At the MACE-MPA-0 (machine-learned potential) level, Sr2ZrSnO6 (space group P4/mbm) shows a volume of the unit cell (20 atoms) of 280.6 Å³ and a volume per atom of 14.03 Å³. According to r²SCAN+rVV10, InBi9Sb2 (space group P-3m1) has a volume of the unit cell (Z = 1) of 388.9 Å³ and a volume per atom of 32.41 Å³. According to r2SCAN, Pd7Na4As6 (space group #229) has a volume of the unit cell of 588.9 Å³ and a number of formula units Z of 2. At the PBEsol level, La4Ba2S7O (space group #160) shows a volume of the unit cell (hexagonal axes, 42 atoms) of 1270 Å³. At the BLYP level, Pt3Ta (space group #221) shows a volume of the unit cell (4 atoms) of 66.89 Å³. At the vdW-DF2 level, fluorite-type stannic oxide shows a volume of the unit cell (Z = 4) of 144.6 Å³ and a volume per atom of 12.05 Å³. At the GFN1-xTB (tight binding) level, Si3C5 (space group #215) shows a volume of the unit cell of 77.22 Å³, a number of atoms in the cell of 8 and a volume per atom of 9.653 Å³. At the HSE06+D3 level, caesium trifluoromethoxide (space group #14) shows a volume of the unit cell of 431.8 Å³ and a number of atoms in the cell of 24. According to LDA, C6H4ClNO2 (space group #1) has a volume of the unit cell of 138.4 Å³ and a number of atoms in the cell of 14. At the PET-MAD-S 1.6+D3(BJ) (machine-learned potential) level, Ga3PAs2 (space group #186) shows a volume of the unit cell (Z = 2) of 259.1 Å³ and a volume per atom of 21.59 Å³. At the r2SCAN level, PbNbO3 (space group Pm-3m) shows a volume of the unit cell of 66.85 Å³ and a number of formula units Z of 1. At the BEEF-vdW level, PbTi5 (space group #65) shows a volume of the unit cell (12 atoms) of 221.4 Å³. At the HSE06+D3 level, B2ClBr5 (space group #6) shows a volume of the unit cell of 271.9 Å³, a number of formula units Z of 1 and a volume per atom of 33.99 Å³. According to LDA, LiGaBr4 (space group Cmmm) has a volume of the unit cell (Z = 2) of 285.8 Å³. At the HSE06 level, In2ZnLaMg (space group #107) shows a volume of the unit cell (10 atoms) of 244.7 Å³. At the SevenNet-0 (machine-learned potential) level, HfZr4C2O3 (space group R-3m) shows a volume of the unit cell (hexagonal axes, 30 atoms) of 379.9 Å³.